SnMgS2 (space group I-42d) by DFT (LDA) (remark: doubtful: it includes the strain energy of another functional's geometry) => formation energy -0.8 eV/atom
LiTlCaO3 (space group P21/m) by DFT-r2SCAN => electron density of states mass 0.36 m_e, effective density of conduction states at 300 K 5.4e+18 per cm³, distance to the next conduction band 1.80 eV, hole mass 2.2 m_e, hole density of states mass 2.9 m_e, effective density of valence states at 300 K 1.2e+20 per cm³
RbBi (space group P21/c) by DFT-HSE06 => calculated band gap 0.8 eV
Ce2CN2O2 (space group P-3m1), on the lattice of Yb2CN2O2 by DFT-PBEsol => mean distance to the nearest neighbour 1.779 Å, mean distance from the Ce site to its 7 nearest neighbours 2.316 Å